formula & space group & case & functional & remark & result & experiment \\
\hline
La2Rh8As & Amm2 & - & DFT-r2SCAN & - & hull distance 31 meV/atom; E_coh 5.47 eV atom⁻¹; D(EF) 1.00 per eV per atom; bare linear specific-heat coefficient γb 26.0 mJ/(mol K²); mass density 9.99 g/cm³ & - \\
Ca3TeSe2 & P-3m1 & - & r2SCAN+rVV10 & - & vibrational contribution to the entropy at 50 K 22.8 J/(mol K); vibrational contribution to the entropy at 100 K 76.8 J/(mol K); vibrational contribution to the entropy at 200 K 161.4 J/(mol K); vibrational contribution to the entropy at 298 K 217.2 J/(mol K); vibrational contribution to the entropy at 600 K 319.8 J/(mol K); vibrational contribution to the entropy at 1000 K 395.4 J/(mol K) & - \\
SrGa2Sn3 & Pmc2_1 & - & PET-MAD, harmonic, on a structure that the potential relaxed and DFT didn't & - & MLIP ratio of the top to the bottom of the first phonon gap (1 if gapless) 1; MLIP zero-point energy E_ZPE 23.1 meV/atom; S_vib (298 K, MLIP) 246.0 J/(mol K) & - \\
Ni8CuAu & C2/m & - & PBEsol+DMFT & - & γel 203.6 mJ/(mol K²) & - \\
SrMoO4 & Cmcm & - & DFT-r2SCAN & - & CV at 50 K 30.0 J/(mol K); CV at 100 K 63.6 J/(mol K); CV at 200 K 97.8 J/(mol K); CV at 298 K 114.6 J/(mol K); CV at 600 K 136.8 J/(mol K); CV at 1000 K 144.6 J/(mol K) & SrMoO4 (I41/a): heat capacity 27.982 cal/(mol K) (298 K) \\
Hf2RhGa2 & P4/mbm & - & DFT-r2SCAN & - & hull distance 32 meV/atom; E_coh 5.50 eV atom⁻¹; D(EF) 0.42 per eV per atom; bare linear specific-heat coefficient γb 5.00 mJ/(mol K²); mass density 11.63 g/cm³; formation energy with SOC -0.735 eV atom⁻¹ & - \\
Mg3In2Sn3 & Immm & - & DFT-r2SCAN & - & hull distance 96 meV/atom; E_coh 2.51 eV atom⁻¹; D(EF) 0.39 per eV per atom; bare linear specific-heat coefficient γb 7.28 mJ/(mol K²); mass density 5.68 g/cm³; formation energy with SOC -0.050 eV atom⁻¹ & - \\
amorphous Ni52Hf35Al13 & - & - & DFT-r2SCAN & a learned potential made the glass; some cells are partly ordered & total DOS at the Fermi level 0.65 per eV per atom; Sommerfeld parameter γ without mass enhancement 1.8 ×10⁻⁴ k_B/K per atom & - \\
LaPdZn2In & Imm2 & - & DFT-r2SCAN & - & hull distance 66 meV/atom; E_coh 3.23 eV atom⁻¹; D(EF) 0.63 per eV per atom; bare linear specific-heat coefficient γb 7.40 mJ/(mol K²); mass density 7.73 g/cm³ & - \\
antiperovskite Mg3NBi & - & - & DFT-r2SCAN & - & minimum optical phonon frequency ω_min at the Γ point (imaginary modes negative) 141.8 cm⁻¹; linear CTE α_avg (300 K) 14.05 10⁻⁶/K; average Grüneisen parameter at 300 K 1.608; isobaric heat capacity Cp at T = 300 K 111.60 J/(mol K); standard entropy at 298.15 K 132.55 J/(mol K) & - \\
FeRhPd2 & Pmmn & - & DFT-r2SCAN & - & hull distance 74 meV/atom; E_coh 4.66 eV atom⁻¹; D(EF) 0.64 per eV per atom; bare linear specific-heat coefficient γb 6.00 mJ/(mol K²); mass density 10.9 g/cm³ & - \\
LiSrAsO4 & P6_3 & - & a learned potential, harmonic, at constant volume, on a structure that the potential relaxed and DFT didn't & - & harmonic heat capacity at 298 K by a learned potential 128.8 J/(mol K) & - \\
CaNbO3 & Pnma & (001) surface, 5.5 Å film & PBEsol+DMFT & - & γel 8.800 mJ/(mol K²) & - \\
NiPd2Sn & P4/mmm & - & DFT-PBEsol & - & linear CTE α_avg (300 K) 12.24 10⁻⁶/K; average Grüneisen parameter at 300 K 2.429; isobaric heat capacity Cp at T = 300 K 99.20 J/(mol K); standard entropy at 298.15 K 145.04 J/(mol K) & - \\
Ce4ZnSe3 & Pm-3m & - & r2SCAN+rVV10 & - & hull distance 39 meV/atom; E_coh 5.02 eV atom⁻¹; D(EF) 0.65 per eV per atom; bare linear specific-heat coefficient γb 12.24 mJ/(mol K²); mass density 6.54 g/cm³ & - \\
Cr2TaNbC4 & R-3m & R-3m order with 20% unlike pairs & PBEsol+DMFT & - & γel 42.080 mJ/(mol K²) & - \\
Hf2Ni2Ag & P4/mbm & - & DFT-r2SCAN & - & hull distance 30 meV/atom; E_coh 5.35 eV atom⁻¹; D(EF) 0.62 per eV per atom; bare linear specific-heat coefficient γb 7.30 mJ/(mol K²); mass density 12.05 g/cm³; formation energy with SOC -0.377 eV atom⁻¹ & - \\
ordered BaHf0.5Zr0.5O3 & Fm-3m & - & r2SCAN, harmonic & - & upper-to-lower edge frequency ratio of the lowest phonon band gap (r2SCAN, 1 if no gap) 1.13; ZPVE (r²SCAN) 52.1 meV/atom; phonon entropy at 298 K calculated with r2SCAN 128.0 J/(mol K) & - \\
gamma-NaFeO2 & - & - & r2SCAN+U & - & CV at 50 K 14.0 J/(mol K); CV at 100 K 36.8 J/(mol K); CV at 200 K 65.6 J/(mol K); CV at 298 K 79.2 J/(mol K); CV at 600 K 93.6 J/(mol K); CV at 1000 K 97.2 J/(mol K) & NaFeO2 (phase not stated): heat capacity 84.24 J/(mol K) (296.11 K) \\
Ba2Rh4Sn3Sb & P-4m2 & - & DFT-r2SCAN & - & hull distance 39 meV/atom; E_coh 4.49 eV atom⁻¹; D(EF) 0.62 per eV per atom; bare linear specific-heat coefficient γb 14.6 mJ/(mol K²); mass density 8.29 g/cm³; formation energy with SOC -0.670 eV atom⁻¹ & - \\
HfZnMn & I4mm & - & PBEsol+DMFT & - & γel 34.08 mJ/(mol K²) & - \\
ordered Ta1.5Nb0.5Ga & Amm2 & - & PBEsol+DMFT & - & γel 6.312 mJ/(mol K²) & - \\
NiRh2Al3 & P-3m1 & - & PBEsol+DMFT & - & γel 10.482 mJ/(mol K²) & - \\
Ni4PdAl3 & P4/mmm & - & PBEsol+DMFT & - & γel 12.688 mJ/(mol K²) & - \\